Compound, Case, Method, Remark, Result
substitutional Mg on the Al or Ga site at the AlAs/GaAs(001) heterointerface, 1.56 x 10^14 cm^-2, HSE06, -, "energy at the Ga site in bulk GaAs relative to the main interface site -0.04 eV; dopant energy on the Ga lattice site in the second GaAs atomic layer from the interface, relative to the primary interface site 0.00 eV; energy with respect to the main interfacial site when replacing aluminum in the first atomic layer of AlAs 0.00 eV; energy at the Al site in bulk AlAs relative to the main interface site 0.09 eV"
substitutional Sn on the Si site at the C49-TiSi2(131)/Si(111) interface, 1.3 x 10^14 cm^-2, HSE06, a nearly equal site gives another shift; an idealized interface; the same calculation in r2SCAN failed its lab check, "substitutional impurity energy in the bulk of the silicon, referenced to the principal interfacial site 0.36 eV; solute energy relative to the main interface site (Si site, third atomic layer on the Si side) 0.11 eV; site energy when replacing a host atom in the second silicon atomic layer, with the main interface site taken as zero 0.00 eV; energy difference ΔE for Si-site substitution in the first Si atomic layer, measured from the main interface site 0.06 eV; −E_seg for a dopant on the Si site in bulk C49-TiSi2, with E_seg = E(main interface site) − E(bulk) 1.10 eV"